Simulation summary

CoFeB (space group Fmmm) / r²SCAN / principal plasma energy ratio ħω_p,mid/ħω_p,max 1 / solar absorptance αs (flat surface) 40 % / visible light transmittance of a film 10 nm thick 23 % / quasi-static Q_LSPR (−ε1/ε2) at 633 nm 0.11 / R(633 nm) 56 % / ΔR between polarizations at 633 nm 12 points
CdRa₂O₃ (space group Cmc2₁) / r2SCAN+rVV10 / cell volume per atom 20.7 Å³ per atom
a-Nb₀.₆₆Ti₀.₂₁Ta₀.₁₃O₂.₃₉₅ / r2SCAN+rVV10 (remark: a learned potential made the glass) / ρ 4.610 g/cm3 / modulus of elasticity 78.511 GPa / average number of nearest neighbors per cation 5.559 / mean bond length 1.948 Å / energy of formation -2.944 eV per atom
Ni₄Ca₂Ge₃Sb (space group P4̄m2) / r²SCAN / absorption cross section per particle volume (C_abs/V) for a small sphere immersed in water, 400 to 700 nm 26 μm²/μm³ / absorption cross section per particle volume (C_abs/V) for a small sphere immersed in water, 700 to 1350 nm 5.6 μm²/μm³
PdCoY₂O₆ (space group P2₁/c) / r2SCAN+U and HSE06 / static dielectric constant 16.3
WTa (space group Fd3̄m), Ta(4f7/2) photoemission peak / HSE06 / binding energy with respect to EF 21.35 eV
V₆YGe₆ (space group P6/mmm) / r²SCAN / reflectance at a wavelength of 450 nm 44 % / reflectance at a wavelength of 550 nm 45 % / reflectance at a wavelength of 633 nm 48 % / reflectance at a wavelength of 650 nm 49 %
lithium iron(III) pyrophosphate (LiFeP₂O₇) (space group P1̄), (011̄) surface plane / r2SCAN+U (remark: may be polar) / γ_surf 0.47 J/m2
C₈H₁₆N₂O₈S₂ (space group P1̄) / HSE06 / calculated band gap 4.72 eV
RhFe₃Zr₂ (space group P6₃/mmc) / r²SCAN / Zr 4d contribution to N(EF) in states per eV per Zr atom 0.59 / Fe 3d contribution to N(EF) in states per eV per Fe atom 0.69 / Rh 4d contribution to N(EF) in states per eV per Rh atom 0.56
GaAgCsFrCl₆ (space group F4̄3m) / r2SCAN+rVV10+SOC / enthalpy of formation -1.69 eV per atom
YPt2Sn (space group P21/m) / r²SCAN / calculated band gap 0.00 eV
Ti2CuAl2 (space group R3m) / SevenNet-0 (machine-learned potential) / single-crystal elastic constant C44 19.76 GPa / Hill-averaged Poisson ratio 0.417 / polycrystalline longitudinal elastic wave velocity vl 5.410 km s⁻¹ / isotropic aggregate VS 2.039 km s⁻¹ / Debye temperature from elastic wave velocities 274.1 K
Al₃LaMg₄ (space group P4/mmm), -2% isotropic strain within the (100) plane / GGA-PBEsol / electronic DOS in a window of about ±0.2 eV centered on the Fermi energy 0.367 states/eV per atom / strain-induced change in total energy 5.246 meV/atom / average in-plane normal stress (+ tensile, − compressive) -1.913 GPa
TlAgZn2Se4 (space group I-42m), (110) surface / r²SCAN / γ_surf 0.33 J/m2
a-Sb₄₈Se₅₂ / r2SCAN with HSE06's shift (remark: a learned potential made the glass; this method failed a lab check: Tauc gap, between like materials) / calculated band gap energy by the Tauc method 0.997 eV
a-As₁₂Ge₈S₈₀ / r2SCAN+rVV10 (remark: a learned potential made the glass) / optical relative permittivity ε_opt 4.99 / relative permittivity εr (static) 6.13
UY₂Rb₂S₆ (space group C2/m) / r2SCAN+rVV10 / sulfur 3p occupation number per atom 4.8 / occupied S 3p band center relative to the valence band maximum -2.66 eV
AuAg₅Ca₆ (space group Cmmm) / r²SCAN / dNN(Ca–Au) 3.13 Å / dNN(Ca–Ag) 3.14 Å
MoSi2-type Al₂Fe / r²SCAN (remark: The state that began with all its spins parallel has lost its moments, and lies 18 meV per spin above this order in r2SCAN, which is far less than parallel spins do in the model. So its spins don't follow the model, and none of these values can be relied on) / Weiss constant θ -1450 K
ordered Mg₀.₈Cd₀.₂Se (space group P3m1) / r2SCAN+rVV10 and r2SCAN (remark: signs depend on the cell's orientation) / piezoelectric constant e15 0.15 C/m² / piezoelectric constant e22 -0.01 C/m² / piezoelectric constant e31 0.20 C/m² / piezoelectric constant e33 -0.45 C/m²
TiCu2 (space group P4/nmm) / vdW-DF-C09 / cell volume per atom 13.0 Å³ per atom
Ga₃Rh₄Ge (space group P4/mmm) / r²SCAN / ⟨q_Bader⟩(Rh) -0.59 e / ⟨q_Bader⟩(Ga) 0.64 e / ⟨q_Bader⟩(Ge) 0.42 e
lithium niobate-type zinc metagermanate, +2% strain applied along the [112̄0] axis / GGA-PBEsol / lowest optical-branch frequency at the BZ center (negative for an imaginary mode) 121.1 cm^-1 / average high-frequency dielectric constant 4.915 / long-wavelength refractive index n∞ averaged over polarisation directions 2.217